Simulation summary

BLYP run on Zn2EuP2 [P-3m1] finished: unit cell volume (Z = 1) = 106.5 Å³
r²SCAN run on Ni5Co3Sc2 [R-3m] finished: unit cell volume (hexagonal axes, Z = 9) = 1156 Å³, volume per atom = 12.85 Å³
r²SCAN run on Sn3CSi12 [Fmm2] finished: unit cell volume = 1328 Å³, number of atoms in the cell = 64
GGA-PBE run on ordered Cd0.5Zn0.5O [R3m] finished: unit cell volume (hexagonal axes) = 173.6 Å³, number of atoms in the cell = 12
r²SCAN run on Ga4NSb3 [Pmm2] finished: unit cell volume (Z = 1) = 188.2 Å³
SevenNet-0 (machine-learned potential) run on MoP [P-6m2] finished: unit cell volume = 29.20 Å³, number of atoms in the cell = 2
GGA-PBE run on Si6GeC5 [Pm] finished: unit cell volume = 149.2 Å³, number of atoms in the cell = 12
GGA-PBE run on cubic SrF2 finished: unit cell volume (Z = 4) = 201.7 Å³
vdW-DF run on Au2Sc [I4/mmm] finished: unit cell volume (6 atoms) = 116.3 Å³
rev-vdW-DF2 run on 2H-TaS2 finished: unit cell volume = 115.0 Å³, number of atoms in the cell = 6
SCAN+rVV10 run on CdZnSe2 [I-42d] finished: unit cell volume = 402.8 Å³, number of formula units Z = 4, volume per atom = 25.17 Å³
SevenNet-l3i5 (machine-learned potential) run on NiV [P2_1/m] finished: unit cell volume (Z = 2) = 47.09 Å³
r²SCAN run on ZrLa2O5 [R3m] finished: unit cell volume (hexagonal axes, 192 atoms) = 2882 Å³
r²SCAN+rVV10 run on HgSiTe [P3m1] finished: unit cell volume = 74.97 Å³, number of atoms in the cell = 3, volume per atom = 24.99 Å³
GGA-PBEsol run on AgTlF6 [P-1] finished: unit cell volume = 127.8 Å³, number of atoms in the cell = 8
r²SCAN run on Tb2Mg3Ni3 [Cm] finished: unit cell volume (16 atoms) = 306.4 Å³, volume per atom = 19.15 Å³
r²SCAN+rVV10 run on AsTeO4F [P4/n] finished: unit cell volume (14 atoms) = 198.2 Å³
MACE-MPA-0+D3(BJ) (machine-learned potential) run on InCdRbI5Br [P1] (remark: doubtful: it relaxed to a cell whose proportions differ from the given one's by over 8%) finished: unit cell volume = 363.6 Å³, number of formula units Z = 1, volume per atom = 40.40 Å³
HSE run on CdAs2 [I4_122] finished: unit cell volume (12 atoms) = 306.0 Å³, volume per atom = 25.50 Å³
r²SCAN+rVV10 run on TaLiTeO6 [R3] finished: unit cell volume (hexagonal axes) = 301.6 Å³, number of formula units Z = 3, volume per atom = 11.17 Å³
r²SCAN run on SrMgGa4 [P6/mmm] finished: unit cell volume (Z = 1) = 127.7 Å³
r²SCAN+D3(BJ) run on C2H6Cl2STe [P21] finished: unit cell volume = 361.7 Å³, number of formula units Z = 2
rVV10 run on InF [Fm-3m] finished: unit cell volume = 168.7 Å³, number of atoms in the cell = 8
r²SCAN run on AgLaO3 [Ama2] finished: unit cell volume (Z = 4) = 299.5 Å³
GGA-PBEsol run on Ti2NbZrSi4 [Pm] finished: unit cell volume = 123.1 Å³, number of atoms in the cell = 8
PBE+D3(BJ) run on InAgNF [P3m1] finished: unit cell volume = 71.59 Å³, number of formula units Z = 1
HSE06+D3 run on SbS2 [C2/m] finished: unit cell volume (12 atoms) = 277.9 Å³, volume per atom = 23.16 Å³
r²SCAN run on PtMgLiP [F-43m] finished: unit cell volume = 227.3 Å³, number of atoms in the cell = 16
r²SCAN+rVV10 run on MgBaSbH [P3m1] finished: unit cell volume = 101.2 Å³, number of formula units Z = 1
MACE-MPA-0 (machine-learned potential) run on In3BAs4 [Amm2] finished: unit cell volume = 406.6 Å³, number of formula units Z = 2
GGA-PBEsol run on WTaO4 [P-42_1m] finished: unit cell volume = 136.9 Å³, number of formula units Z = 2, volume per atom = 11.41 Å³
GGA-PBE run on orthorhombic InLiSe2 finished: unit cell volume = 434.2 Å³, number of atoms in the cell = 16